Computed values

At the HSE06 with spin-orbit coupling level, ZnN4H8Cl2 [C2/m] shows an excess of the least direct gap over the band gap by HSE06 with spin-orbit coupling of 0.19 eV and a narrowing of HSE06's band gap by spin-orbit coupling of 0.00 eV.
At the HSE06 with spin-orbit coupling level, Ge2Sb2Se5 [P-3m1, No. 164] shows an excess of the least direct gap over the band gap by HSE06 with spin-orbit coupling of 0.00 eV and a narrowing of HSE06's band gap by spin-orbit coupling of 0.08 eV.
At the HSE06 with spin-orbit coupling level, GaAlSb2 [R3m] shows an excess of the least direct gap over the band gap by HSE06 with spin-orbit coupling of 0.00 eV and a narrowing of HSE06's band gap by spin-orbit coupling of 0.23 eV.